- rhombohedral Cu₃TeS₃F (space group R3m): LDA calculated smallest direct gap 0.682 eV